## Y2NS (P63/mmc)
r2SCAN results
electric field gradient (EFG) V_zz at yttrium nuclei: -0.40 ×10²¹ V/m²
η of the EFG at Y: 0.00
electric field gradient (EFG) V_zz at nitrogen nuclei: 0.25 ×10²¹ V/m²
η of the EFG at N: 0.00
N quadrupolar coupling constant C_Q (absolute value): 0.126 MHz
highest-frequency N NQR line: 0.095 MHz

## ScRhPtCu (Pmmm, No. 47)
r2SCAN results
electric field gradient (EFG) V_zz at scandium nuclei: -0.99 ×10²¹ V/m²
η of the EFG at Sc: 0.30
Sc quadrupolar coupling constant C_Q (absolute value): 5.25 MHz
highest-frequency Sc NQR line: 1.11 MHz
electric field gradient (EFG) V_zz at rhodium nuclei: -7.48 ×10²¹ V/m²
η of the EFG at Rh: 0.01

## C₁₂H₁₂FeO₆ (P2₁/c, No. 14)
r2SCAN+rVV10 results
electric field gradient (EFG) V_zz at iron nuclei: 14.8 ×10²¹ V/m²
η of the EFG at Fe: 0.21

## YRhPdGe₂ (P4/nmm, No. 129)
r2SCAN results
electric field gradient (EFG) V_zz at yttrium nuclei: 1.83 ×10²¹ V/m²
η of the EFG at Y: 0.00
electric field gradient (EFG) V_zz at rhodium nuclei: 0.59 ×10²¹ V/m²
η of the EFG at Rh: 0.00
electric field gradient (EFG) V_zz at palladium nuclei: -1.94 ×10²¹ V/m²
η of the EFG at Pd: 0.00

## LiCaAlH6 (P-31c)
r2SCAN results
electric field gradient (EFG) V_zz at hydrogen nuclei: 0.66 ×10²¹ V/m²
η of the EFG at H: 0.60
H quadrupolar coupling constant C_Q (absolute value): 0.046 MHz
highest-frequency H NQR line: 0.041 MHz

## Gd2CF2 (P-3m1)
r2SCAN results
electric field gradient (EFG) V_zz at fluorine nuclei: 0.29 ×10²¹ V/m²
η of the EFG at F: 0.03

## La₅PtZn₂ (Pbam, No. 55)
r2SCAN results
electric field gradient (EFG) V_zz at zinc nuclei: -1.96 ×10²¹ V/m²
η of the EFG at Zn: 0.88
Zn quadrupolar coupling constant C_Q (absolute value): 5.79 MHz
highest-frequency Zn NQR line: 1.56 MHz

## ScIr₂Al (P4/mmm, No. 123)
r2SCAN results
electric field gradient (EFG) V_zz at scandium nuclei: 0.94 ×10²¹ V/m²
η of the EFG at Sc: 0.00
Sc quadrupolar coupling constant C_Q (absolute value): 5.01 MHz
highest-frequency Sc NQR line: 1.07 MHz
electric field gradient (EFG) V_zz at aluminum nuclei: -0.93 ×10²¹ V/m²
η of the EFG at Al: 0.00

## MgNb3Ir4 (P4/mmm)
r2SCAN results
electric field gradient (EFG) V_zz at magnesium nuclei: -0.05 ×10²¹ V/m²
η of the EFG at Mg: 0.00
Mg quadrupolar coupling constant C_Q (absolute value): 0.242 MHz
highest-frequency Mg NQR line: 0.073 MHz

## C11H12F3NO2 (P21)
r2SCAN+rVV10 results
electric field gradient (EFG) V_zz at nitrogen nuclei: 2.70 ×10²¹ V/m²
η of the EFG at N: 0.83
N quadrupolar coupling constant C_Q (absolute value): 1.33 MHz
highest-frequency N NQR line: 1.28 MHz

## MgPd5Cu4 (P4/mmm)
r2SCAN results
electric field gradient (EFG) V_zz at magnesium nuclei: 0.04 ×10²¹ V/m²

## Cu₄AgAl₃ (Pmma, No. 51)
r2SCAN results
electric field gradient (EFG) V_zz at silver nuclei: -1.28 ×10²¹ V/m²
η of the EFG at Ag: 0.53

## Y₂Ni₄GeSi₃ (P4̄m2, No. 115)
r2SCAN results
electric field gradient (EFG) V_zz at yttrium nuclei: 3.02 ×10²¹ V/m²
η of the EFG at Y: 0.22
electric field gradient (EFG) V_zz at germanium nuclei: -8.74 ×10²¹ V/m²
η of the EFG at Ge: 0.00
Ge quadrupolar coupling constant C_Q (absolute value): 41.4 MHz
highest-frequency Ge NQR line: 6.91 MHz

## TiTa₃Al₂C₂ (P3m1, No. 156)
r2SCAN results
electric field gradient (EFG) V_zz at titanium nuclei: 2.18 ×10²¹ V/m²
η of the EFG at Ti: 0.00
Ti quadrupolar coupling constant C_Q (absolute value): 13.0 MHz
highest-frequency Ti NQR line: 2.78 MHz

## Li3Tl2RhO6 (C2/m)
r2SCAN results
electric field gradient (EFG) V_zz at thallium nuclei: 16.5 ×10²¹ V/m²
η of the EFG at Tl: 0.22
electric field gradient (EFG) V_zz at rhodium nuclei: -1.02 ×10²¹ V/m²
η of the EFG at Rh: 0.93

## LiTl₂LuBr₆ (P2₁/c, No. 14)
r2SCAN+rVV10 results
electric field gradient (EFG) V_zz at lutetium nuclei: -1.18 ×10²¹ V/m²
η of the EFG at Lu: 0.53
Lu quadrupolar coupling constant C_Q (absolute value): 99.6 MHz
highest-frequency Lu NQR line: 20.7 MHz

## YSc₂Cu₄Si₄ (Immm, No. 71)
r2SCAN results
electric field gradient (EFG) V_zz at yttrium nuclei: 3.15 ×10²¹ V/m²
η of the EFG at Y: 0.05
electric field gradient (EFG) V_zz at scandium nuclei: 1.69 ×10²¹ V/m²
η of the EFG at Sc: 0.30
Sc quadrupolar coupling constant C_Q (absolute value): 9.00 MHz
highest-frequency Sc NQR line: 1.91 MHz

## BaPt₂Zn₂ (I4/mmm, No. 139)
r2SCAN results
electric field gradient (EFG) V_zz at barium nuclei: 3.89 ×10²¹ V/m²
η of the EFG at Ba: 0.00
Ba quadrupolar coupling constant C_Q (absolute value): 22.2 MHz
highest-frequency Ba NQR line: 11.1 MHz
electric field gradient (EFG) V_zz at zinc nuclei: 2.22 ×10²¹ V/m²
η of the EFG at Zn: 0.00

## Cs₃Y₃HfS₈ (R3̄m, No. 166)
r2SCAN+rVV10 results
electric field gradient (EFG) V_zz at hafnium nuclei: 2.97 ×10²¹ V/m²
η of the EFG at Hf: 0.00
Hf quadrupolar coupling constant C_Q (absolute value): 242 MHz
highest-frequency Hf NQR line: 51.9 MHz

## LaRh₂GeN (Cmcm, No. 63)
r2SCAN results
electric field gradient (EFG) V_zz at lanthanum nuclei: 10.2 ×10²¹ V/m²
η of the EFG at La: 0.08
La quadrupolar coupling constant C_Q (absolute value): 50.9 MHz
highest-frequency La NQR line: 10.9 MHz
electric field gradient (EFG) V_zz at rhodium nuclei: -3.55 ×10²¹ V/m²
η of the EFG at Rh: 0.61

## TmOs₂Si₂ (I4/mmm, No. 139)
r2SCAN results
electric field gradient (EFG) V_zz at silicon nuclei: 1.25 ×10²¹ V/m²
η of the EFG at Si: 0.00

## Y₂CuGa₂ (C2/m, No. 12)
r2SCAN results
electric field gradient (EFG) V_zz at copper nuclei: 3.64 ×10²¹ V/m²
η of the EFG at Cu: 0.22
Cu quadrupolar coupling constant C_Q (absolute value): 19.4 MHz
highest-frequency Cu NQR line: 9.77 MHz

## Y₂MgPd₂ (Immm, No. 71)
r2SCAN results
electric field gradient (EFG) V_zz at palladium nuclei: 9.70 ×10²¹ V/m²
η of the EFG at Pd: 0.48
Pd quadrupolar coupling constant C_Q (absolute value): 155 MHz
highest-frequency Pd NQR line: 44.6 MHz

## Sr3Mg2Al4 (C2/m)
r2SCAN results
electric field gradient (EFG) V_zz at magnesium nuclei: 0.94 ×10²¹ V/m²
η of the EFG at Mg: 0.96
Mg quadrupolar coupling constant C_Q (absolute value): 4.53 MHz
highest-frequency Mg NQR line: 1.21 MHz

## AmPd2 (Fd-3m)
r2SCAN results
electric field gradient (EFG) V_zz at americium nuclei: 0.00 ×10²¹ V/m²
electric field gradient (EFG) V_zz at palladium nuclei: -12.1 ×10²¹ V/m²
η of the EFG at Pd: 0.00
Pd quadrupolar coupling constant C_Q (absolute value): 193 MHz
highest-frequency Pd NQR line: 57.9 MHz

## Y2Ni2In (Cmmm)
r2SCAN results
electric field gradient (EFG) V_zz at indium nuclei: -12.1 ×10²¹ V/m²
η of the EFG at In: 0.18
In quadrupolar coupling constant C_Q (absolute value): 227 MHz
highest-frequency In NQR line: 37.7 MHz

## Sr₂PtAu (P4/mmm, No. 123)
r2SCAN results
electric field gradient (EFG) V_zz at strontium nuclei: 0.10 ×10²¹ V/m²
η of the EFG at Sr: 0.00
Sr quadrupolar coupling constant C_Q (absolute value): 0.712 MHz
highest-frequency Sr NQR line: 0.119 MHz

## Cu₂ZnAl (Pmm2, No. 25)
r2SCAN results
electric field gradient (EFG) V_zz at zinc nuclei: 0.36 ×10²¹ V/m²
η of the EFG at Zn: 0.88
Zn quadrupolar coupling constant C_Q (absolute value): 1.07 MHz
highest-frequency Zn NQR line: 0.289 MHz
electric field gradient (EFG) V_zz at aluminum nuclei: 0.21 ×10²¹ V/m²
η of the EFG at Al: 0.54

## Zr₆ON₅ (C2/m, No. 12)
r2SCAN results
electric field gradient (EFG) V_zz at oxygen nuclei: -0.29 ×10²¹ V/m²
η of the EFG at O: 0.89
O quadrupolar coupling constant C_Q (absolute value): 0.181 MHz
highest-frequency O NQR line: 0.049 MHz

## Th2PbC (R-3m)
r2SCAN results
electric field gradient (EFG) V_zz at thorium nuclei: 4.70 ×10²¹ V/m²
η of the EFG at Th: 0.00
Th quadrupolar coupling constant C_Q (absolute value): 354 MHz
highest-frequency Th NQR line: 106 MHz
electric field gradient (EFG) V_zz at lead nuclei: -81.6 ×10²¹ V/m²
η of the EFG at Pb: 0.00

## Na₂Mn(SeO₄)₂·2H₂O (P2₁/c, No. 14)
r2SCAN+U results
electric field gradient (EFG) V_zz at sodium nuclei: -0.87 ×10²¹ V/m²
η of the EFG at Na: 0.45
Na quadrupolar coupling constant C_Q (absolute value): 2.19 MHz
highest-frequency Na NQR line: 1.13 MHz
electric field gradient (EFG) V_zz at manganese nuclei: 2.78 ×10²¹ V/m²
η of the EFG at Mn: 0.74

## K₃LuP₂ (Ibam, No. 72)
r2SCAN+rVV10 results
electric field gradient (EFG) V_zz at lutetium nuclei: -14.8 ×10²¹ V/m²
η of the EFG at Lu: 0.18
Lu quadrupolar coupling constant C_Q (absolute value): 1253 MHz
highest-frequency Lu NQR line: 268 MHz
electric field gradient (EFG) V_zz at phosphorus nuclei: 2.24 ×10²¹ V/m²
η of the EFG at P: 0.04